[r²SCAN] PtSe [Fm3̄m]: cell volume V (Z = 4) = 144.6 Å³
[GGA-PBEsol] GaAl7N4P4 [R3m]: unit cell volume (hexagonal axes) = 720.4 Å³, number of atoms in the cell = 48
[DFT-LDA] anatase titanium(IV) oxide [I4₁/amd]: unit-cell volume (Z = 4) = 132.1 Å³
[GGA-PBEsol] Na₂Li₂Zn₂SeS₃ [Cm]: unit cell volume (20 atoms) = 370.6 Å³
[GGA-PBE] Be₆O₃N₂ [R3m]: unit cell volume (hexagonal axes) = 231.3 Å³, number of formula units Z = 3
[GGA-PBEsol] KRhTeSe [R3m]: volume of the conventional unit cell (hexagonal axes) = 298.2 Å³, number of atoms in the cell = 12, volume per atom = 24.85 Å³
[r²SCAN] MgPd₆In₃ [P2₁/m]: conventional cell volume (Z = 2) = 330.6 Å³
[r²SCAN] H₄MnAs₃NS₆ [R3]: cell volume V (hexagonal axes, 45 atoms) = 825.6 Å³, volume per atom = 18.35 Å³
[GGA-PBEsol] MgHg4S3Se2 [R3m]: unit cell volume (hexagonal axes) = 783.4 Å³, number of formula units Z = 3
[r2SCAN+rVV10] HgPb₂Br₄ [C2/m]: unit-cell volume = 504.3 Å³, number of atoms in the cell = 14, volume per atom = 36.02 Å³
[GGA-PBEsol] TiRu [P4/nmm]: conventional cell volume (Z = 2) = 58.03 Å³
[optB88-vdW] cubic SrTiO3 [Pm-3m]: unit-cell volume (5 atoms) = 60.59 Å³, volume per atom = 12.12 Å³